Computed values

ordered Sn₀.₂₅Si₀.₇₅O₂ [No. 10] | PBEsol+D3(BJ) | calculated Eg^dir: 3.148 eV
NaH3N3C3O3Cl [R3m] | HSE06 | calculated Eg^dir: 6.396 eV
Mg2Si [P4/nmm], (100) surface, 4.1 Å film | sX-LDA (remark: doubtful) | calculated Eg^dir: 0.215 eV; vs expt.: bulk Mg2Si (antifluorite, Fm-3m): smallest direct gap 2.27 eV (E0 transition at k = 0, tentative assignment, electroreflectance)
In₃P₂As [No. 25] | HSE06 | calculated Eg^dir: 1.046 eV